CdSn₂As₂ (R3̄m) / GGA-PBEsol / volume of the unit cell (hexagonal axes, Z = 3): 359.4 Å³ / volume per atom: 23.96 Å³
Y₂MoO₇ (P2₁2₁2) / r2SCAN+rVV10 / volume of the unit cell (80 atoms): 1057 Å³
MgRuO3 (P6322) / GGA-PBEsol / volume of the unit cell: 108.7 Å³ / number of atoms in the cell: 10 / volume per atom: 10.87 Å³
Cd₄ZnSe₅ (I4̄) / MACE-MPA-0 (machine-learned potential) / volume of the unit cell: 576.1 Å³ / number of formula units Z: 2
rock-salt ScSe (Fm-3m) / PET-OMat-S (machine-learned potential) / volume of the unit cell (8 atoms): 164.7 Å³
TaP (P6̄m2) / GGA-PBE / volume of the unit cell (2 atoms): 31.69 Å³ / volume per atom: 15.84 Å³
Na₆OTe₂ (P3̄m1) / r²SCAN / volume of the unit cell: 209.2 Å³ / number of atoms in the cell: 9
MnPaSeS₂ (P2₁/m) / r²SCAN / volume of the unit cell: 220.4 Å³ / number of formula units Z: 2
Zr₆CoGe₂ (P6̄2m) / r²SCAN / volume of the unit cell: 176.2 Å³ / number of formula units Z: 1
Hg₂CdO₂ (R3̄m) / r²SCAN / volume of the unit cell (hexagonal axes): 281.8 Å³ / number of atoms in the cell: 15
layered hexagonal MgMoN₂ / TM / volume of the unit cell (Z = 2): 77.06 Å³
AlTi4N3 (P63/mmc) / GGA-PBE / volume of the unit cell: 182.1 Å³ / number of atoms in the cell: 16